At the r²SCAN level, Y2Pt2Cu (Immm) shows an incompressibility of 123 GPa.
At the r²SCAN level, tetragonal V₂Mn₂Fe₂GeSi (P4̄m2) shows an incompressibility of 267 GPa.
At the r2SCAN+rVV10 level, Ti3AlC2 (P63/mmc) shows an incompressibility of 171 GPa. Experimentally, it has a bulk modulus of 165 GPa (sound velocities).
At the r2SCAN+rVV10 level, C20H24CuN2O4 (P-1) shows an incompressibility of 18 GPa.
According to r²SCAN, Hf3PdZn2 (P4mm) has an incompressibility of 132 GPa.
According to r²SCAN, rhombohedral rhodium hafnium sulfide (RhHf₃S₆) (R3̄) has an incompressibility of 71 GPa.
According to PBEsol, rock-salt silver(I) chloride (Fm3̄m) has an incompressibility of 57 GPa. In the lab, it shows a bulk modulus of 44 GPa (adiabatic).
According to r2SCAN+rVV10, tetragonal thallium gallium ditelluride (I4/mcm) has an incompressibility of 29 GPa.
According to r²SCAN, cubic lithium calcium silicide (Li₂CaSi) (Fm3̄m) has an incompressibility of 43 GPa.
At the PET-MAD-S 1.6 (machine-learned potential) level, monoclinic francium cesium potassium bromide (FrCs₂K₃Br₆) (C2/m) shows an incompressibility of 12 GPa.
At the PET-OMAD-S (machine-learned potential) level, rhombohedral intermetallic CaCu₂Ga (R3̄m) shows an incompressibility of 58 GPa.
According to r²SCAN, rhombohedral calcium nickel chloride (CaNiCl₆) (R3̄) has an incompressibility of 31 GPa.